We ran DFT (PBEsol) on rhombohedral Al$_3$As$_3$GaSb (space group R3m) and found that its unit cell volume (hexagonal axes) is 582.8 Å³ and its number of atoms in the cell is 24. When orthorhombic AgAlY (space group Imm2) is calculated with HSE06 hybrid DFT, the unit cell volume (Z = 4) is 260.3 Å³. When orthorhombic HLi$_2$PPb (space group Cmcm) is calculated with SevenNet-0 (machine-learned potential) (remark: doubtful: it relaxed to a cell whose proportions differ from the given one's by over 8%), the unit cell volume (Z = 4) is 324.1 Å³. When tetragonal LaLiOSe (space group P4/nmm) is calculated with vdW-DF-C09, the unit cell volume is 149.0 Å³ and the number of atoms in the cell is 8. We ran rVV10 on HfZrPtSe6 (space group P3m1) and found that its unit cell volume (Z = 1) is 222.3 Å³ and its volume per atom is 24.70 Å³. When CoFe3PdNi3 (space group Imm2) is calculated with DFT (PBEsol), the unit cell volume is 182.2 Å³, the number of atoms in the cell is 16 and the volume per atom is 11.39 Å³. When LaAsO (space group P21/m) is calculated with r²SCAN+rVV10, the unit cell volume (Z = 4) is 259.1 Å³. We ran r2SCAN meta-GGA on tetragonal Cd$_2$Cu (space group I4/mmm) and found that its unit cell volume (Z = 2) is 104.8 Å³ and its volume per atom is 17.46 Å³. We ran DFT (PBE) on cubic MnMo (space group Pm-3m) and found that its unit cell volume is 26.68 Å³, its number of formula units Z is 1 and its volume per atom is 13.34 Å³. We ran vdW-DF-cx on Ta3Au (space group Cmmm) and found that its unit cell volume (Z = 2) is 139.3 Å³ and its volume per atom is 17.42 Å³. We ran DFT (PBE) on trigonal AsEuPZn$_2$ (space group P3m1) and found that its unit cell volume is 104.6 Å³, its number of formula units Z is 1 and its volume per atom is 20.92 Å³. We ran SevenNet-0 (machine-learned potential) on Li3PuO4 (space group I4/mmm) and found that its unit cell volume (Z = 2) is 165.5 Å³. When orthorhombic FeIr$_5$ (space group Cmmm) is calculated with r2SCAN meta-GGA, the unit cell volume (Z = 2) is 167.8 Å³. When orthorhombic BIn$_3$P$_4$ (space group Pmm2) is calculated with GFN1-xTB (tight binding), the unit cell volume (Z = 1) is 179.1 Å³. We ran r2SCAN meta-GGA on ZnSc6S4 (space group Cmcm) and found that its unit cell volume is 828.5 Å³, its number of formula units Z is 4 and its volume per atom is 18.83 Å³. We ran PET-OMat-S (machine-learned potential) on rhombohedral Au$_3$RbSi (space group R3m) and found that its unit cell volume (hexagonal axes) is 361.5 Å³ and its number of formula units Z is 3. When rhombohedral BaCaHg$_2$O$_4$ (space group R-3m) is calculated with HSEsol, the unit cell volume (hexagonal axes) is 474.7 Å³ and the number of atoms in the cell is 24. We ran r2SCAN meta-GGA on cubic Laves phase V$_2$Zr and found that its unit cell volume (Z = 8) is 393.6 Å³ and its volume per atom is 16.40 Å³. When hexagonal AlIrTh (space group P-62m) is calculated with r2SCAN meta-GGA, the unit cell volume is 185.8 Å³ and the number of formula units Z is 3. When ScTaO4 (space group I41/a) is calculated with r2SCAN meta-GGA, the unit cell volume (Z = 4) is 262.9 Å³. We ran r2SCAN meta-GGA on MgAgAs-type ErPtSb and found that its unit cell volume (12 atoms) is 280.4 Å³ and its volume per atom is 23.37 Å³. We ran r2SCAN meta-GGA on orthorhombic Ag$_9$AuIn$_2$ (space group Cmmm) and found that its unit cell volume (24 atoms) is 433.2 Å³ and its volume per atom is 18.05 Å³. We ran HSEsol on Sm4GaSbS9 (space group Aea2) and found that its unit cell volume is 2660 Å³ and its number of formula units Z is 8. When hexagonal SnTi$_2$ (space group P6$_3$/mmc) is calculated with r2SCAN meta-GGA, the unit cell volume is 109.2 Å³, the number of atoms in the cell is 6 and the volume per atom is 18.20 Å³. We ran GFN1-xTB (tight binding) on monoclinic MoS$_3$Ti (space group P2$_1$/m) (remark: doubtful: it relaxed to a cell whose proportions differ from the given one's by over 8%) and found that its unit cell volume is 183.3 Å³ and its number of formula units Z is 2. When tetragonal Ca$_{26}$HgO$_{54}$ (space group I4/mmm) is calculated with r2SCAN meta-GGA, the unit cell volume is 1950 Å³ and the number of formula units Z is 2. We ran PET-OMat-S (machine-learned potential) on orthorhombic GeSiW (space group Pmmn) and found that its unit cell volume (Z = 4) is 174.6 Å³. When full-Heusler AlFe$_2$Nb is calculated with r2SCAN meta-GGA, the unit cell volume (16 atoms) is 202.7 Å³. When hexagonal FMg$_2$ScSe$_3$ (space group P-6m2) is calculated with PET-OMat-S (machine-learned potential), the unit cell volume is 131.7 Å³, the number of formula units Z is 1 and the volume per atom is 18.81 Å³. When orthorhombic Ba$_4$InZn$_3$ (space group Pmm2) is calculated with r2SCAN meta-GGA, the unit cell volume is 292.3 Å³, the number of atoms in the cell is 8 and the volume per atom is 36.54 Å³. When monoclinic Ag$_3$Cd$_2$CuSi$_2$Te$_8$ (space group C2) is calculated with PET-OMat-S (machine-learned potential), the unit cell volume is 1006 Å³ and the number of atoms in the cell is 32. When rhombohedral Ca$_3$LiMg (space group R3m) is calculated with r²SCAN+rVV10, the unit cell volume (hexagonal axes, Z = 3) is 507.6 Å³.